Simulation summary

* Co4CuTa (space group No. 216): TM volume of the conventional unit cell 280.1 Å³, number of formula units Z 4
* Al3Cu (space group No. 139): PBE volume of the conventional unit cell (8 atoms) 121.3 Å³, volume per atom 15.17 Å³
* CdI2-type magnesium iodide: PBE+D3(BJ) volume of the conventional unit cell 100.4 Å³, number of atoms in the cell 3
* Mg4Te2SSe (space group Pmm2): LAK volume of the conventional unit cell 233.9 Å³, number of formula units Z 1
* Hg4Te2SeS (space group No. 121): r2SCAN+rVV10 volume of the conventional unit cell 494.1 Å³, number of formula units Z 2
* Sc23CmTe12S24 (space group No. 25): r2SCAN+rVV10 volume of the conventional unit cell 1505 Å³, number of atoms in the cell 60, volume per atom 25.09 Å³
* BaTa2S6 (space group P-31m): SevenNet-l3i5 (machine-learned potential) volume of the conventional unit cell 239.8 Å³, number of atoms in the cell 9, volume per atom 26.65 Å³
* Al3GaNi4 (space group No. 123): r2SCAN volume of the conventional unit cell (8 atoms) 93.92 Å³, volume per atom 11.74 Å³